Calculated properties

ScGaAl2N4 (P2/m) / MACE-MPA-0+D3(BJ) (machine-learned potential) / volume of the unit cell: 74.69 Å³ / number of formula units Z: 1 / volume per atom: 9.336 Å³
In2Al2AsSb3 (Pmm2) / r²SCAN / volume of the unit cell: 243.5 Å³ / number of formula units Z: 1 / volume per atom: 30.44 Å³
PbSi5Ge6 (Cm) / PET-MAD-S 1.6 (machine-learned potential) / volume of the unit cell (24 atoms): 548.9 Å³
CdYCu4 (F-43m) / r²SCAN / volume of the unit cell (Z = 4): 367.7 Å³ / volume per atom: 15.32 Å³